At the r2SCAN level, a RhRu/a-SiO2 gate stack (remark: a learned potential made the glass) shows an EWF of 4.32 eV, a Φ_m,vac (separated metal slab) of 4.64 eV and an unrelaxed W_sep of 0.575 J/m^2.
According to r2SCAN, Na2CuRhO4 (P2/m) has a magnetization of 0.28 T and a spin polarization at the Fermi level of -100 %.
According to PBEsol, AuInSn2 (No. 99) has an E_form of -0.07 eV per atom.
According to r²SCAN+U, Mn2O(PO4) (No. 15) has an elastic stiffness constant C11 of 184 GPa, an elastic stiffness constant C12 of 127 GPa, an elastic stiffness constant C13 of 89.1 GPa, an elastic stiffness constant C22 of 269 GPa, an elastic stiffness constant C23 of 101 GPa and an elastic stiffness constant C33 of 195 GPa.
According to SCAN, LuAg2GaS4 (No. 82) (remark: doubtful: it includes the strain energy of another functional's geometry) has an E_form of -0.95 eV per atom.
At the r2SCAN level, SrPdPt3B (P6/mmm) shows a B quadrupolar coupling magnitude of 0.459 MHz.
According to r2SCAN, LaMgPtAl (No. 38) has an electronic DOS at the Fermi energy of 0.52 per eV per atom.
At the r²SCAN+rVV10 level, La7C2Bi3 (No. 65) shows an ε′(633 nm) of 8.0 and a dielectric loss factor ε″ at 633 nm wavelength of 12.
According to r²SCAN+D3(BJ)-ATM, a substitutional Al impurity at the In site (Al_In) in double perovskite Ca2OsInO6 (1/4 substitution) (remark: not the ground state) has a total spin magnetic moment of the cell of 12 μB and a largest local magnetic moment (spin contribution) of 1.601 μB.
According to r2SCAN, Cd2SeTe (No. 31) has a volume of 31.9 Å^3/atom.
According to r2SCAN, SrGdAgS3 (No. 12) has an Ag 4d PDOS per atom integrated over occupied states of 9.8, an Ag 4d-band center vs. VBM (occupied states) of -3.48 eV, a Gd 5d PDOS per atom integrated over occupied states of 1.8, a Gd 4f PDOS per atom integrated over occupied states of 7.1, a Gd 4f-band center vs. VBM (occupied states) of -4.90 eV and a S 3p PDOS per atom integrated over occupied states of 5.0.
At the r2SCAN level, a Ni3Cr/a-HfO2 gate stack (remark: a learned potential made the glass) shows a Φ_m,vac (separated metal slab) of 4.347 eV and an unrelaxed W_sep of 2.226 J/m^2.